Simulation summary

Crystal	Symmetry	Method	Result
hexagonal V5CP3	P63/mcm, #193	DFT-PBE	unit cell volume 208.8 Å³; number of formula units Z 2
α-SnS	Pnma, #62	rVV10	unit cell volume (Z = 4) 207.2 Å³; volume per atom 25.90 Å³
tetragonal Rh2CdMgN2	P4/mmm, #123	WC	unit cell volume (6 atoms) 80.98 Å³
tetragonal Al2AuNb	P4/mmm, #123	PET-OMat-S (machine-learned potential)	conventional cell volume (Z = 1) 65.57 Å³; volume per atom 16.39 Å³
trigonal NbTaS2Se2	P3m1, #156	PBE+D3(BJ)	volume of the conventional unit cell (12 atoms) 240.5 Å³
orthorhombic Pt2La4Si5Ge	Fmm2, #42	DFT-PBEsol	unit cell volume 1032 Å³; number of atoms in the cell 48; volume per atom 21.50 Å³
hexagonal GaTi4N2S	P-6m2, #187	DFT-HSE06	unit cell volume (8 atoms) 98.92 Å³
trigonal Pt3TiS6Se2	P3m1, #156	GFN1-xTB (tight binding)	unit cell volume 205.2 Å³; number of formula units Z 1
Os2Si3	Pbcn	DFT-r2SCAN	unit cell volume (Z = 8) 560.8 Å³; volume per atom 14.02 Å³
inverse spinel Ga2MgO4	Imma, #74	PET-OMAD-S+D3(BJ) (machine-learned potential)	cell volume 280.3 Å³; number of atoms in the cell 28; volume per atom 10.01 Å³
trigonal Zn2Hg4S3Te3	P3m1, #156	PET-MAD-S 1.6 (machine-learned potential)	conventional cell volume 339.9 Å³; number of formula units Z 1
KCuTh(CN2)3	P63	r2SCANh	cell volume (24 atoms) 390.2 Å³; volume per atom 16.26 Å³
tetragonal CoRuZrSi2	I-4m2, #119	DFT-PBEsol	unit cell volume 142.8 Å³; number of atoms in the cell 10
tetragonal BeSi2B2	I-42d, #122	DFT-r2SCAN	cell volume 212.4 Å³; number of formula units Z 4
tetragonal ZrCs2BrI5	I4mm, #107	PET-OMAD-S (machine-learned potential)	unit cell volume (18 atoms) 744.9 Å³
rhombohedral Al5As4Sb	R3m, #160	GFN1-xTB (tight binding)	cell volume (hexagonal axes) 671.7 Å³; number of atoms in the cell 30